Calculated properties

Within r2SCAN, orthorhombic intermetallic NbCoPtAl in F222 (remark: another spin order may be lower) is found to have a magnetic moment of 1.25 μB/formula unit.
LiIO3 in P63 was studied in r²SCAN+rVV10, where its magnetic moment equals 0.00 μB/formula unit.
Within r2SCAN, NaAg4Ga2 in I4/mmm is found to have a magnetic moment of 0.00 μB/formula unit.
Within PBE, orthorhombic intermetallic Cr3Pd5Cu4 in Pmmn is found to have a magnetic moment of 0.00 μB/formula unit.
monoclinic gadolinium gallium aluminum oxide Gd2GaAlO6 in P2_1/c was studied in HSE06, where its magnetic moment equals 0.00 μB/formula unit.
orthorhombic hafnium manganese arsenide HfMnAs in Pnma was studied in r2SCAN, where its magnetic moment equals 0.00 μB/formula unit.
Within PBEsol, Ta2Nb4InSn in Pmmm is found to have a magnetic moment of 0.00 μB/formula unit.
Within r2SCAN, monoclinic lead protactinium vanadium oxide Pb2PaVO6 in P2_1/c is found to have a magnetic moment of 0.00 μB/formula unit.